Calculated properties

At the DFT-r2SCAN level, the (101) surface of GdZnAsO (P4/nmm) (ending in As over ZnO) shows a filled surface states above valence top of 0.27 eV and a tensile surface stress averaged over directions of 1.0 N/m.

At the r2SCAN+U level, Co₂GaF₇ (P2₁2₁2) shows a largest atomic moment of 2.63 μB, a magnetisation of 0.00 T and a lead of parallel spins over the best other order of -12 meV per magnetic atom.

At the r2SCAN with HSE06 band edges level, a Mg atom occupying a Sc lattice site in ordered Sc₂Se₀.₅S₂.₅ (C2/m) (Wyckoff position 4i (0.49, 0, 0.73), at the chemical potential limit that most favours the defect) (remark: further charges may be stable) shows a formation energy with Fermi level at valence band top (charge +1) of 1.12 eV, a formation energy with Fermi level at valence band top (charge 0) of 0.82 eV and a formation energy with Fermi level at valence band top (charge -1) of 1.12 eV.

According to r2SCAN+rVV10, Na₃GaAs₂ (Ibam) has an elastic constant (C11) of 16.6 GPa, an elastic constant (C12) of 23.0 GPa, an elastic constant (C13) of 15.9 GPa, an elastic constant (C22) of 49.4 GPa, an elastic constant (C23) of 22.7 GPa and an elastic constant (C33) of 42.2 GPa.

According to r2SCAN+rVV10, ordered HgTe₀.₈S₀.₂ (R3m) has a field gradient Vzz (S) of -3.47 ×10²¹ V/m², a field gradient's asymmetry (S) of 0.00, a quadrupole coupling size (S) of 5.83 MHz and a highest NQR line (S) of 2.91 MHz.

According to DFT-r2SCAN, amorphous Co64Ta20Hf16 (remark: a learned potential made the glass) has a harmonic heat capacity (500 K) of 0.238 J/(g K) and a harmonic heat capacity (600 K) of 0.240 J/(g K).

According to DFT-r2SCAN, SrPd5Sn3 (Cmcm) has a field gradient Vzz (Sr) of 0.10 ×10²¹ V/m², a field gradient's asymmetry (Sr) of 0.71, a quadrupole coupling size (Sr) of 0.755 MHz and a highest NQR line (Sr) of 0.120 MHz.

According to r2SCAN+rVV10, Pm-3m ErMg(100) on Pm-3m BaZrO3(100) (remark: this method failed a lab check: work of separation) has a work of separation of 1.80 J/m².